{"compound": "NaAgLiRhH6", "space_group": "P3m1, no. 156", "method": "LDA", "remark": "doubtful: the cell and its end members may not have kept one structure", "E_mix (ref. Na2LiRhH6 and Ag2LiRhH6, both P-3m1) [meV atom⁻¹]": 9.038}